First-principles data

Compound	Space group	Functional	Result
MgGa	C2/m	r2SCAN meta-GGA	Ga 4s PDOS at E_F (states/eV/Ga atom) 0.094; Ga 4p PDOS at E_F (states/eV/Ga atom) 0.42
tetragonal Ti2CuSb3	P-4m2, tetragonal	r2SCAN meta-GGA	Ti 3d PDOS at E_F (states/eV/Ti atom) 1.24; Cu 3d PDOS at E_F (states/eV/Cu atom) 0.14; Sb 5s PDOS at E_F (states/eV/Sb atom) 0.009; Sb 5p PDOS at E_F (states/eV/Sb atom) 0.22
orthorhombic Ni2BiS	Pmma, orthorhombic	r²SCAN+rVV10	Ni 3d PDOS at E_F (states/eV/Ni atom) 0.54; Bi 6s PDOS at E_F (states/eV/Bi atom) 0.014; Bi 6p PDOS at E_F (states/eV/Bi atom) 0.61; S 3p PDOS at E_F (states/eV/S atom) 0.27
orthorhombic Mn2Pd3Pt	Cmmm, orthorhombic	r2SCAN meta-GGA	Mn 3d PDOS at E_F (states/eV/Mn atom) 0.14; Pd 4d PDOS at E_F (states/eV/Pd atom) 0.25; Pt 5d PDOS at E_F (states/eV/Pt atom) 0.42
orthorhombic La2Ni5Ga4	Fmmm, orthorhombic	r2SCAN meta-GGA	La 5d PDOS at E_F (states/eV/La atom) 0.87; La 4f PDOS at E_F (states/eV/La atom) 0.083; Ni 3d PDOS at E_F (states/eV/Ni atom) 0.55; Ga 4s PDOS at E_F (states/eV/Ga atom) 0.040; Ga 4p PDOS at E_F (states/eV/Ga atom) 0.41
monoclinic Sm5Ir2	C2/c, monoclinic	r2SCAN meta-GGA	Sm 5d PDOS at E_F (states/eV/Sm atom) 1.02; Ir 5d PDOS at E_F (states/eV/Ir atom) 0.25
tetragonal LaIr2GaSn	P4/nmm, tetragonal	r2SCAN meta-GGA	La 5d PDOS at E_F (states/eV/La atom) 0.87; La 4f PDOS at E_F (states/eV/La atom) 0.12; Ir 5d PDOS at E_F (states/eV/Ir atom) 0.50; Ga 4s PDOS at E_F (states/eV/Ga atom) 0.053; Ga 4p PDOS at E_F (states/eV/Ga atom) 0.73; Sn 5s PDOS at E_F (states/eV/Sn atom) 0.061
tetragonal CaScAu2	P4/mmm, tetragonal	r2SCAN meta-GGA	Ca 3d PDOS at E_F (states/eV/Ca atom) 0.52; Sc 3d PDOS at E_F (states/eV/Sc atom) 0.90; Au 5d PDOS at E_F (states/eV/Au atom) 0.075